DFT results

We ran r²SCAN on Hf₇B₁₀N₂ (space group P-6m2) and found that its magnetic moment is 0.00 μB/formula unit.
We ran r²SCAN on ScMnCo2Si2 (space group P21/m) and found that its magnetic moment is 0.00 μB/formula unit.
When Li₂ZnTiO₄ (space group Pm) is calculated with HSE, the magnetic moment is 0.00 μB/formula unit.
When MnTiTaO₆ (space group P4₂nm) is calculated with r²SCAN+U, the magnetic moment is 0.00 μB/formula unit.
We ran r²SCAN+U+rVV10 on Ag15Co15Pt2InSbO38 (space group P3) and found that its magnetic moment is 0.00 μB/formula unit.
We ran r²SCAN+U on Mg₄Mo₂O₉ (space group C2/c) and found that its magnetic moment is 2.00 μB/formula unit.
When Ca₃Ge (space group Pnma) is calculated with r²SCAN, the magnetic moment is 0.00 μB/formula unit.
We ran r²SCANh on Nowotny–Juza LiZnN and found that its magnetic moment is 0.00 μB/formula unit.
When YNiC₂ (space group Amm2) is calculated with r²SCAN, the magnetic moment is 0.00 μB/formula unit.
We ran r²SCAN on LuPdAs (space group P-62m) and found that its magnetic moment is 0.00 μB/formula unit.
When AcCuNb2O7 (space group P2/m) is calculated with r²SCAN, the magnetic moment is 0.00 μB/formula unit.
We ran r²SCANh on FrSrSb (space group P4/nmm) and found that its magnetic moment is 0.00 μB/formula unit.
When MnPtNi6 (space group P4/mmm) is calculated with r²SCAN (remark: another spin order may be lower), the magnetic moment is 8.34 μB/formula unit.
When half-Heusler LiMgBi (space group F-43m) is calculated with r²SCAN+rVV10, the magnetic moment is 0.00 μB/formula unit.
When CsRb₃Mn₂Sb₄ (space group Amm2) is calculated with HSE (remark: another spin order may be lower), the magnetic moment is 8.0 μB/formula unit.
We ran r²SCAN+rVV10 on Lu2AgHg (space group Fm-3m) and found that its magnetic moment is 0.00 μB/formula unit.
We ran r²SCAN on CaMn₄P₁₂ (space group Im-3) and found that its magnetic moment is 5.93 μB/formula unit.
We ran r²SCAN on Co₃Si (space group P6₃/mmc) and found that its magnetic moment is 3.95 μB/formula unit.
We ran r²SCAN on EuMgPb (space group Pnma) and found that its magnetic moment is 7.0 μB/formula unit.
When HoPSe₄ (space group P-1) is calculated with r²SCAN+rVV10 (remark: 4f moments left out), the magnetic moment is 0.00 μB/formula unit.
We ran r²SCAN+rVV10 on La₃NTe₃ (space group C2/m) and found that its magnetic moment is 0.00 μB/formula unit.
When SrCaBi (space group I4/mmm) is calculated with r²SCAN, the magnetic moment is 0.00 μB/formula unit.
When Fe₂Co₃Pt₂ (space group C2/m) is calculated with r²SCAN (remark: doubtful: it relaxed to a cell whose proportions differ from the given one's by over 8%), the magnetic moment is 12.41 μB/formula unit.
When EuIr4P4 (space group P42/nmc) is calculated with PBE+U (remark: another spin order may be lower), the magnetic moment is 7.07 μB/formula unit.
When TlAg(CN)₂ (space group P4/mmm) is calculated with r²SCAN, the magnetic moment is 0.00 μB/formula unit.
We ran r²SCAN+U on CrMoF7 (space group P-1) and found that its magnetic moment is 0.00 μB/formula unit.
We ran optB86b-vdW on TaS₂ (space group P6₃mc) and found that its magnetic moment is 0.00 μB/formula unit.
We ran r²SCAN+rVV10 on HgOS (space group R-3m) and found that its magnetic moment is 0.00 μB/formula unit.
When Sr₂LaVO₆ (space group I4/m) is calculated with PBE+U, the magnetic moment is 0.00 μB/formula unit.
We ran optPBE-vdW on CoAs₂O₆ (space group P-31m) (remark: other calculations of this phase find no net moment) and found that its magnetic moment is 3.00 μB/formula unit.
When CuMnPt2O6 (space group Cmmm) is calculated with r²SCAN+U, the magnetic moment is 0.00 μB/formula unit.
We ran r²SCAN on Li₄Pb₁₂SiO₁₆ (space group I-43m) and found that its magnetic moment is 0.00 μB/formula unit.